DFT results

At the GGA-PBE level, monoclinic In4Br3Cl in Cm, monoclinic shows a cell volume V of 539.5 Å³, a number of formula units Z of 2 and a volume per atom of 33.72 Å³.
According to GGA-PBEsol, CaRhSn in P4/nmm has a unit-cell volume of 135.5 Å³, a number of formula units Z of 2 and a volume per atom of 22.59 Å³.
According to GGA-PBEsol, rhombohedral Hg2Zn3S2Te3 in R3m, rhombohedral has a unit-cell volume (hexagonal axes) of 803.1 Å³, a number of formula units Z of 3 and a volume per atom of 26.77 Å³.
According to PET-MAD-S 1.6 (machine-learned potential), rhombohedral RaSrF2 in R-3m, rhombohedral has a unit cell volume (hexagonal axes, 12 atoms) of 370.7 Å³ and a volume per atom of 30.89 Å³.
At the MACE-MPA-0 (machine-learned potential) level, δ-Pd2Al3 shows a cell volume V of 80.92 Å³, a number of atoms in the cell of 5 and a volume per atom of 16.18 Å³.
At the HSE03 level, orthorhombic NaGe6 in Cmcm, orthorhombic shows a unit cell volume (28 atoms) of 629.4 Å³.
At the SevenNet-0 (machine-learned potential) level, CuAl2-type In2Cu shows a cell volume V (12 atoms) of 245.0 Å³ and a volume per atom of 20.42 Å³.
At the GGA-PBE level, bcc Ta shows a conventional cell volume of 36.63 Å³ and a number of atoms in the cell of 2.
According to r2SCAN+U+rVV10, trigonal CoSnNbO6 in P-31m, trigonal has a cell volume of 189.9 Å³, a number of atoms in the cell of 18 and a volume per atom of 10.55 Å³.
At the DFT-LDA level, hexagonal In2ZrC in P63/mmc, hexagonal shows a unit cell volume (8 atoms) of 142.1 Å³ and a volume per atom of 17.76 Å³.
According to DFT-LDA, MnCdAl2 in I4/mmm has a unit cell volume (8 atoms) of 116.7 Å³.
According to SevenNet-l3i5 (machine-learned potential), MoRuCo2 in P4/mmm has a unit cell volume of 50.15 Å³ and a number of formula units Z of 1.
According to BEEF-vdW, tetragonal TiW2Al5 in P4/mmm, tetragonal has a conventional cell volume (8 atoms) of 123.2 Å³.
At the r2SCAN+U+rVV10 level, monoclinic CoSbF6 in P21, monoclinic shows a cell volume V of 435.2 Å³ and a number of atoms in the cell of 32.
At the DFT-LDA level, cubic Cs4SnS4 in P-43m, cubic shows a unit cell volume (Z = 1) of 308.2 Å³ and a volume per atom of 34.25 Å³.
According to r2SCAN+rVV10, trigonal (H3O)2LiAlF6 in P-3m1, trigonal has a unit cell volume (16 atoms) of 190.2 Å³ and a volume per atom of 11.89 Å³.
At the r2SCAN+U level, Co2Sc3F15 in P2/m shows a unit cell volume of 319.2 Å³ and a number of atoms in the cell of 20.
According to MACE-MPA-0 (machine-learned potential), VRuFePt in Pmmm has a unit cell volume (4 atoms) of 53.92 Å³ and a volume per atom of 13.48 Å³.
According to r²SCAN, zircon-type ScPO4 has a volume of the unit cell of 251.3 Å³, a number of atoms in the cell of 24 and a volume per atom of 10.47 Å³.
At the MACE-MPA-0+D3(BJ) (machine-learned potential) level, monoclinic ZnCdOS in Cc, monoclinic shows a unit cell volume of 280.4 Å³ and a number of atoms in the cell of 16.
At the r²SCAN level, rhombohedral MgBe2Zn2S5 in R3m, rhombohedral shows a volume of the unit cell (hexagonal axes) of 542.5 Å³, a number of atoms in the cell of 30 and a volume per atom of 18.08 Å³.
According to GGA-PBEsol, SrHgSn in P63mc has a conventional cell volume (6 atoms) of 167.6 Å³.
According to r2SCAN+D3(BJ), hexagonal CsZnP in P-6m2, hexagonal has a unit-cell volume of 83.03 Å³ and a number of formula units Z of 1.
At the GFN1-xTB (tight binding) level, trigonal In5AlN6 in P31m, trigonal shows a unit cell volume (Z = 1) of 197.7 Å³.